{"compound": "Y₄SbP₃", "space_group": "#221", "method": "r²SCAN+rVV10", "remark": "doubtful: it includes the strain energy of another functional's geometry", "mixing enthalpy with respect to Fm3̄m YSb and Fm3̄m YP [meV per atom]": 94.81}